Computed values

| Formula | Space group | System | Functional | Remark | Result |
|---|---|---|---|---|---|
| AuSbO2 | P2_1/m, #11 | - | MACE-MPA-0 (machine-learned potential) | - | compression modulus 38 GPa |
| BeZn4S5 | I-4m2, #119 | Al-for-Zn substitution, lattice site 4e (0, 0, 0.2), growth environment where the defect forms most readily | r²SCAN with HSE06 band edges | further charges may be stable | defect formation energy E^f for a mid-gap Fermi level -0.12 eV |
| HfSc4Sb5 | Immm, #71 | - | r²SCAN+rVV10 | - | atomic volume 24.8 Å³ per atom |
| Au3MgLa2Ge4 | P-4m2, #115 | - | r2SCAN | - | magnitude of the Mg quadrupole coupling constant 4.86 MHz; highest-frequency Mg NQR line 1.46 MHz |
| alpha-Ta2C | - | dilute solid solution of selenium | r2SCAN | it replaces C | solution energy referenced to the solute chemical potential at saturation 3.98 eV; solute misfit volume 12.2 Å³ per solute atom; strongest impurity–vacancy binding energy (vacancy on a neighbouring site) 0.45 eV |
| Rb2SnTeO6 | R3 | - | SevenNet-l3i5 (machine-learned potential) | - | lowest zone-center optical phonon frequency (negative if imaginary) 85.43 cm⁻¹ |
| MgKSb | P4/nmm, #129 | - | r²SCAN+rVV10 | - | vib. free energy (50 K) 25 meV per atom; vib. free energy (100 K) 20 meV per atom; vib. free energy (200 K) -4 meV per atom; vib. free energy (298 K) -38 meV per atom; vib. free energy (600 K) -188 meV per atom; vib. free energy (1000 K) -446 meV per atom |
| ZnMg2P2 | P3m1, #156 | free holes | HSE06 + SOC | - | maximum power factor divided by relaxation time at 300 K 8.9 ×10¹⁰ W/(m K² s); maximum power factor divided by relaxation time at 600 K 30 ×10¹⁰ W/(m K² s); maximum power factor divided by relaxation time at 900 K 56 ×10¹⁰ W/(m K² s) |